DFT results

| crystal | symmetry | system | theory | remark | result |
|---|---|---|---|---|---|
| ScRh2Ni | P4/mmm, #123 | on the lattice of ScRh2Pt | r²SCAN | - | ħω_p,c 5.002 eV; orientationally averaged ρλ figure of merit 8.661 10⁻¹⁶ Ω m²; (ρλ)_ab 8.523 10⁻¹⁶ Ω m²; ρ0λ along c 8.950 10⁻¹⁶ Ω m² |
| Pt3Zn | I4/mmm, #139 | on the lattice of Ir3Zn | GGA-PBEsol | doubtful | ħω_p,c 4.500 eV |